Calculated properties

formula; space group; theory; total spin moment per formula unit [μB]
Pd7La3Ge4; C2/m, #12; r²SCAN; 0.00